Calculated properties

rev-vdW-DF2 predicts that monoclinic GeAs (space group C2/m) has a conventional cell volume of 562.2 Å³ and a number of formula units Z of 12.